rev-vdW-DF2 run on LuOI in P4/nmm finished: total spin moment = 0.00 μB/formula unit
r²SCAN run on Sr2CoReO6 in I4/m finished: total spin moment = 0.00 μB/formula unit
PBE+U run on CaFe3V4O12 in C2/m, no. 12 (remark: another spin order may be lower) finished: total spin moment = 4.0 μB/formula unit
GGA-PBE run on Nb4CrCN4 in R3m, no. 160 (remark: another spin order may be lower) finished: total spin moment = 2.18 μB/formula unit
PBEsol+SOC run on RhCo4Ga5 in P4/mmm finished: total spin moment = 0.47 μB/formula unit
r2SCAN+rVV10 run on ScZrGe2 in I41md finished: total spin moment = 0.00 μB/formula unit
r2SCAN+rVV10 run on C12H12Cu2O4S4 in P21/c, no. 14 finished: total spin moment = 0.00 μB/formula unit
r²SCAN run on HgSeSO7 in P21, no. 4 finished: total spin moment = 0.00 μB/formula unit